Calculated properties

When La₂O₂(SO₄) [C2/c] is calculated with the Bethe-Salpeter equation for an X-ray absorption spectrum (on r2SCAN's bands) (remark: at one of O's 3 sites), the O K-edge XANES first-peak cross section (BSE) is 2.38 Mb.